According to scattering in proportion to the density of states in r2SCAN with spin-orbit coupling, BaSn2As2 [R-3m] (temperature: 600, doping: 20) has a S (n-type, 10²⁰ cm⁻³, 600 K, τ ∝ 1/DOS) of -87 μV K⁻¹ and a Seebeck coefficient at 600 K and a hole concentration of 10²⁰ cm⁻³ (scattering rate proportional to the DOS) of 54 μV K⁻¹.